formula, space group, method, remark, result
FeCoPd4Cu10, C2/m, DFT (PBEsol), -, unit-cell volume 394.5 Å³; number of formula units Z 2
GaPSe4, P-42c, PET-OMat-S+D3(BJ) (machine-learned potential), doubtful: it relaxed to a cell whose proportions differ from the given one's by over 8%, unit-cell volume (Z = 2) 324.1 Å³; volume per atom 27.01 Å³
FeRuSi2, P21, DFT (r2SCAN), -, unit-cell volume 98.16 Å³; number of formula units Z 2
Ca4GeS5, I4, hybrid DFT (HSE06), -, unit-cell volume (Z = 2) 456.7 Å³